Q: What does r²SCAN give for VMo2Si (P42/mmc)?
A: The reflectance (450 nm) is 57 %, the reflectance (550 nm) is 61 %, the reflectance (633 nm) is 63 % and the reflectance (650 nm) is 63 %.

Q: What does r2SCAN+rVV10 give for Ca$_2$Zr$_2$BiSb (No. 99)?
A: The reflectance (450 nm) is 40 %, the reflectance (550 nm) is 37 %, the reflectance (633 nm) is 37 % and the reflectance (650 nm) is 40 %.

Q: What does r2SCAN+rVV10 give for BaSrAu$_2$Sb$_2$ (No. 164)?
A: The reflectance (450 nm) is 48 %, the reflectance (550 nm) is 51 %, the reflectance (633 nm) is 47 % and the reflectance (650 nm) is 46 %.

Task: estimate the r²SCAN result for Y5Ir4Ag (P4/mmm).
Answer: reflectance (450 nm) 35 %, reflectance (550 nm) 49 %, reflectance (633 nm) 67 % and reflectance (650 nm) 69 %